Computed values

- Ca2B2O5 [P21/c], holes: r2SCAN + spin-orbit coupling Seebeck coefficient at 900 K and a carrier concentration of 1e+18 cm⁻³ 772 uV/K, Seebeck coefficient at 900 K and a carrier concentration of 1e+19 cm⁻³ 574 uV/K, Seebeck coefficient at 900 K and a carrier concentration of 1e+20 cm⁻³ 374 uV/K, Seebeck coefficient at 900 K and a carrier concentration of 1e+21 cm⁻³ 171 uV/K
- calcium ferrite-type MgAl2O4, Al-site Be, site 4c at 0.09 0.25 0.9, in the growth that favours it most: r2SCAN with HSE06 band edges (remark: further charges may be stable) formation energy for EF in the middle of the band gap 1.48 eV
- rhombohedral Sb2Te3(0001) with a marcasite-type NiSb2(010) overlayer: r2SCAN+rVV10 (remark: this method failed a lab check: work of separation) work of separation per unit area 0.394 J/m^2
- tetragonal Sr4SbPO [I4mm]: r2SCAN Kurtz–Perry effective second-harmonic generation coefficient dKP 4.15 pm/V, d_max for E(2ω) ∥ E(ω) 5.65 pm/V, Miller's rule coefficient Δ 0.022 pm/V